Computed values

DFT (r2SCAN) predicts that C10H8ClNO2S [P-1] (remark: doubtful) has an electron effective mass of 3.94 m_e.
DFT (r2SCAN) gives monoclinic F₂KMg₂NaO₁₀Si₄ [C2/m, monoclinic] an electron effective mass of 0.51 m_e.